Calculated properties

Zn2PtNi2 [C2/m, no. 12]
functional: r2SCAN
formation energy: -0.27 eV per atom

CuGe2As3 [Cc, no. 9]
functional: r2SCAN+rVV10
shear modulus: 43 GPa
Young's modulus: 109 GPa

NiAl(110)/PbS(100) stack
functional: r2SCAN+rVV10
remark: this method failed a lab check: work of separation
work of separation: 1.13 J/m²

LaBa2KF8 [I-4m2, no. 119]
functional: HSE06
calculated band gap: 8.89 eV

Pd2Co [Immm, no. 71], (001) surface plane, 8.1 Å thick layer
functional: BLYP
work function: 4.19 eV

KPb2(CO3)2F [P63/mmc]
functional: r2SCAN+rVV10
formation energy: -1.80 eV per atom

Ti3Nb3GeSi2 [P-62m]
functional: r2SCAN
states at the Fermi level per eV per atom of its element (Ti 3d): 1.06
states at the Fermi level per eV per atom of its element (Nb 4d): 0.58
states at the Fermi level per eV per atom of its element (Ge 4s): 0.014
states at the Fermi level per eV per atom of its element (Ge 4p): 0.11
states at the Fermi level per eV per atom of its element (Si 3p): 0.072

SnGeO3 [R-3, no. 148], nanosheet, 1 layer thick
functional: LDA
surface electron affinity: 2.12 eV

Ge(SeO3)2 [Pa-3], F on O's site
functional: r2SCAN with HSE06 band edges
transition level above valence band (+1/0): 2.70 eV
transition level below conduction band (+1/0): 2.39 eV
transition level above valence band (0/-1): 4.10 eV
transition level below conduction band (0/-1): 0.99 eV

AuSb4Te7 [P-3m1], Bi substituting for Sb (site 2 of 2), 1 in 12
functional: LDA
remark: doubtful: it includes the strain energy of another functional's geometry
substitution energy: -0.20 eV

Gd2HfO5 [Cmcm]
functional: r2SCAN
calculated band gap: 4.25 eV

Rb2Nb2P2S11 [P21/m]
functional: r2SCAN+rVV10
elastic constant (C11): 23.5 GPa
elastic constant (C12): 8.1 GPa
elastic constant (C13): 10.2 GPa
elastic constant (C22): 69.5 GPa
elastic constant (C23): 10.4 GPa
elastic constant (C33): 37.4 GPa